- Lu2AlSi2 in Immm: r²SCAN C11 191 GPa, C12 70.0 GPa, C13 54.4 GPa, C22 141 GPa, C23 63.0 GPa, C33 197 GPa
- scheelite-type ZnCaF4: r²SCAN C11 132 GPa, C12 64.6 GPa, C13 47.0 GPa, C33 122 GPa, C44 23.7 GPa, C66 9.7 GPa
- monoclinic AlPt2La2 in C2/c: r²SCAN C11 142 GPa, C12 75.9 GPa, C13 72.0 GPa, C22 132 GPa, C23 80.0 GPa, C33 137 GPa
- monoclinic VZnO3F in P21/m: r²SCAN C46 0.6 GPa
- monoclinic MnRb2P2S6 in P21/c: r²SCAN+rVV10 C11 79.9 GPa, C12 9.0 GPa, C13 9.7 GPa, C22 35.5 GPa, C23 15.2 GPa, C33 28.1 GPa
- tetragonal AuPd9Zr2 in P4/mmm: r²SCAN C11 242 GPa, C12 144 GPa, C13 145 GPa, C33 239 GPa, C44 88.4 GPa, C66 94.6 GPa
- monoclinic calcium metaniobate in C2/m: r²SCAN C11 161 GPa, C12 81.9 GPa, C13 73.1 GPa, C22 253 GPa, C23 52.9 GPa, C33 130 GPa
- monoclinic CrB2O4 in C2/c: r²SCAN+U (remark: elastically unstable) C46 -83.9 GPa
- Tl3PbCl5 in P41: r²SCAN+rVV10 C16 1.4 GPa
- cubic Si64F in P-43m: r²SCAN C11 160 GPa, C12 65.5 GPa, C44 69.4 GPa
- triclinic C34H22N6O14Zn4 in P-1: r²SCAN+rVV10 C45 7.2 GPa, C46 -4.0 GPa, C56 -6.5 GPa
- CaLaCuSeS2 in Cmcm: r²SCAN C44 6.2 GPa, C55 29.1 GPa, C66 27.6 GPa
- triclinic GaPO3Se in P1: r²SCAN C24 -4.8 GPa, C25 -0.2 GPa, C26 0.8 GPa, C34 10.7 GPa, C35 2.2 GPa, C36 2.7 GPa
- Ba2BiO4 in C2: r²SCAN C46 -5.3 GPa
- orthorhombic Pt3Pd4Cr in Immm: r²SCAN C44 81.4 GPa, C55 93.0 GPa, C66 84.9 GPa
- monoclinic W3Ca2O8 in Cm: r²SCAN+U C46 8.6 GPa
- hexagonal MgSc2N in P63/mmc: r²SCAN C11 192 GPa, C12 49.9 GPa, C13 20.2 GPa, C33 158 GPa, C44 14.6 GPa
- Ca(NH2SO3)2·4H2O in C2/c: r²SCAN+rVV10 C44 9.2 GPa, C55 14.4 GPa, C66 19.7 GPa, C15 3.5 GPa, C25 0.2 GPa, C35 4.3 GPa
- orthorhombic Cu4CaSr in Immm: r²SCAN C11 97.8 GPa, C12 53.1 GPa, C13 37.3 GPa, C22 100 GPa, C23 37.7 GPa, C33 62.4 GPa
- monoclinic Y6GeTe3S2 in C2/m: r²SCAN+rVV10 C46 23.7 GPa
- monoclinic Pt5Sc6Ge in P2/m: r²SCAN C44 54.3 GPa, C55 27.9 GPa, C66 38.0 GPa, C15 -6.7 GPa, C25 5.5 GPa, C35 6.3 GPa
- triclinic C18H8B2N4O4 in P-1: r²SCAN+rVV10 C45 -2.5 GPa, C46 1.1 GPa, C56 1.0 GPa
- orthorhombic GaPd2Y in Pnma: r²SCAN C44 31.3 GPa, C55 44.3 GPa, C66 40.1 GPa
- orthorhombic Tl5Dy3 in Cmcm: r²SCAN C44 18.9 GPa, C55 21.4 GPa, C66 33.1 GPa
- monoclinic GaInAu2 in P21/m: r²SCAN C46 -3.2 GPa
- triclinic MgBi4O8 in P-1: r²SCAN C11 143 GPa, C12 67.8 GPa, C13 65.2 GPa, C22 168 GPa, C23 60.9 GPa, C33 175 GPa
- AuGeP in C2: r²SCAN C11 101 GPa, C12 59.6 GPa, C13 79.2 GPa, C22 237 GPa, C23 70.9 GPa, C33 174 GPa
- Ir2AgZn3 in Cmmm: r²SCAN C44 105 GPa, C55 107 GPa, C66 43.1 GPa
- monoclinic C12H32N2O9 in C2: r²SCAN+rVV10 C44 4.8 GPa, C55 9.4 GPa, C66 9.1 GPa, C15 1.5 GPa, C25 1.6 GPa, C35 -2.5 GPa
- orthorhombic Ag6La5Sr in Cmmm: r²SCAN C44 21.7 GPa, C55 22.0 GPa, C66 14.3 GPa
- orthorhombic RuCoP in Pnma: r²SCAN C44 116 GPa, C55 92.2 GPa, C66 135 GPa
- orthorhombic GaZnON in Pmc21: r²SCAN C44 62.2 GPa, C55 62.8 GPa, C66 68.0 GPa